{"formula": "Sc3Ag3VS8", "sg": "R-3m", "case": "on the lattice of Sc3Ag3VSe8", "xc": "PBEsol+DMFT", "electronic heat capacity coefficient [mJ/(mol K²)]": 79.50}